Q: What does r2SCAN+rVV10 with HSE06 band edges give for 1L-WTe$_2$/1L-WTeS?
A: The CBO (WTe$_2$ relative to WTeS) is 0.712 eV.

Task: estimate the r2SCAN result for Fe$_5$Ni$_7$ (space group No. 12).
Answer: net spin moment 1.6 μ_B/atom

Q: What does r2SCAN give for CuMoO$_3$F$_2$ (space group No. 11)?
A: The volume per atom is 13 Å³/atom.

Q: What does r2SCAN give for MoFe$_5$Pt$_6$ (space group No. 71)?
A: The formation energy is -0.3 eV per atom.

Q: What does r2SCAN give for orthorhombic Fe$_3$B (space group No. 62)?
A: The 1D u$_{rms}$(Fe) at 0 K is 0.039 Å and the 1D u$_{rms}$(B) at 0 K is 0.058 Å.

Task: estimate the r2SCAN+rVV10 result for Cs₂PtCl₆ (111) grown on Sr₃SiO₅ (101).
Answer: work per unit area to separate the interface into two free surfaces 0.622 J/m^2, shortest interatomic distance across the interface 2.67 Å and dipole-induced potential shift at the interface 0.0150 eV

Q: What does r2SCAN+rVV10 give for CeOBr (space group P4/nmm)?
A: The electron effective mass in the ab plane is 1.6 mₑ and the electron mass parallel to the c-axis is 4.5 mₑ.

Q: What does HSE06 give for the (001) facet of RuPSe (space group No. 14) (terminated by P over Se, from the bulk band edges)?
A: The surface electron affinity is 4.8 eV.

Task: estimate the HSE06 result for AgAlO$_2$ (space group No. 194).
Answer: electronic dielectric constant 4.89, refractive index 2.21, Δn 0.091, electronic zero-frequency reflectivity R(0) 0.142 and electronic polarizability α$_e$ 5.93 Å³ per formula unit

Q: What does r2SCAN give for RbKRhF$_6$ (space group No. 156)?
A: The net spin moment is 0.0 μ_B/atom.

Task: estimate the r2SCAN result for ZrTiCu (space group No. 107).
Answer: formation energy -0.1 eV per atom

Task: estimate the r2SCAN + spin-orbit coupling result for CrMnRu$_4$ (space group No. 38).
Answer: MCA constant 1.14 MJ/m³ and anisotropy energy E$_{ani}$ 0.28 meV per magnetic atom